{"formula": "PdPt2Au8", "sg": "C2/m", "xc": "r²SCAN", "unit cell volume (Z = 2) [Å³]": 369.8}
{"formula": "rhombohedral Pd3RuGeSi3", "sg": "R3", "xc": "MACE-MPA-0 (machine-learned potential)", "volume of the conventional unit cell (hexagonal axes, 24 atoms) [Å³]": 336.7}
{"formula": "trigonal Co2SrF6", "sg": "P-31m", "xc": "HSE06", "cell volume (Z = 1) [Å³]": 130.3}
{"formula": "monoclinic Cs5HF4", "sg": "C2/m", "xc": "r²SCAN", "unit cell volume (Z = 2) [Å³]": 558.5}
{"formula": "tetragonal CoMn4Ta5", "sg": "P4/mmm", "xc": "r²SCAN", "unit cell volume [Å³]": 141.9, "number of atoms in the cell": 10, "volume per atom [Å³]": 14.19}
{"formula": "L21 SnRu2Mn", "xc": "SevenNet-0 (machine-learned potential)", "remark": "not the ground state", "cell volume V (16 atoms) [Å³]": 243.2}
{"formula": "cubic TaAlMg2O6", "sg": "Fm-3m", "xc": "PBE", "unit cell volume (40 atoms) [Å³]": 444.7}
{"formula": "HfTiMo2Si4", "sg": "C2/m", "xc": "PET-OMAD-S (machine-learned potential)", "volume of the conventional unit cell [Å³]": 242.3, "number of formula units Z": 2, "volume per atom [Å³]": 15.15}